Calculated properties

With r²SCAN+U, we obtain for laihunite (Fe3Si2O8) a dν/dP of the highest-wavenumber mode of 3.5 cm-1/GPa, a mode gamma of the highest-energy phonon of 0.42, a lowest mode Grüneisen parameter γ_i, excluding modes below 50 cm-1 of -0.05 and a bulk modulus of elasticity of 125 GPa.
With r²SCAN, we obtain for hexagonal SnCoZr in P-62m a dν/dP of the highest-wavenumber mode of 3.2 cm-1/GPa, a mode gamma of the highest-energy phonon of 1.71, a lowest mode Grüneisen parameter γ_i, excluding modes below 50 cm-1 of 1.2 and a bulk modulus of elasticity of 140 GPa.
With r²SCAN, we obtain for hexagonal Be5Hf in P6/mmm a dν/dP of the highest-wavenumber mode of 7.3 cm-1/GPa, a mode gamma of the highest-energy phonon of 1.34, a lowest mode Grüneisen parameter γ_i, excluding modes below 50 cm-1 of 1.04 and a bulk modulus of elasticity of 134 GPa.
Calculations on tellurite (tellurium(IV) oxide) with r²SCAN+rVV10 yield a dν/dP of the highest-wavenumber mode of 0.7 cm-1/GPa, a mode gamma of the highest-energy phonon of 0.03, a lowest mode Grüneisen parameter γ_i, excluding modes below 50 cm-1 of -0.34 and a bulk modulus of elasticity of 36 GPa. In experiments on it, the bulk modulus is 51.3 GPa (orthorhombic).
With r²SCAN+U, we obtain for Sr2NiO4 in Fd-3m a dν/dP of the highest-wavenumber mode of 8.9 cm-1/GPa, a mode gamma of the highest-energy phonon of 1.59, a lowest mode Grüneisen parameter γ_i, excluding modes below 50 cm-1 of 0.75 and a bulk modulus of elasticity of 103 GPa.
With r²SCAN, we obtain for SrCaZnN2 in I4mm a dν/dP of the highest-wavenumber mode of 6.2 cm-1/GPa, a mode gamma of the highest-energy phonon of 0.68, a lowest mode Grüneisen parameter γ_i, excluding modes below 50 cm-1 of 0.58 and a bulk modulus of elasticity of 77 GPa.
With r²SCAN, we obtain for orthorhombic Sc3As2S in Immm a dν/dP of the highest-wavenumber mode of 6.5 cm-1/GPa, a mode gamma of the highest-energy phonon of 2.24, a lowest mode Grüneisen parameter γ_i, excluding modes below 50 cm-1 of 0.0 and a bulk modulus of elasticity of 95 GPa.
With r²SCAN+U, we obtain for hexagonal Fe2(HPO3)3 (ferric phosphite) in P6_3/m a dν/dP of the highest-wavenumber mode of 14.0 cm-1/GPa, a mode gamma of the highest-energy phonon of 0.12, a lowest mode Grüneisen parameter γ_i, excluding modes below 50 cm-1 of -1.3 and a bulk modulus of elasticity of 22 GPa.